crystal & symmetry & theory & remark & result \\
\hline
Cu2MgSiS4 & Pmn21 & r2SCAN & signs depend on the cell's orientation & Pockels tensor component r33 -0.47 pm/V; Pockels tensor component r13 -0.44 pm/V; Pockels tensor component r23 0.23 pm/V; Pockels tensor component r42 0.10 pm/V; Pockels tensor component r51 -0.03 pm/V \\
Al2Zn2S5 & #4 & r2SCAN & signs depend on the cell's orientation & Pockels tensor component r63 -0.01 pm/V; Pockels tensor component r52 0.00 pm/V \\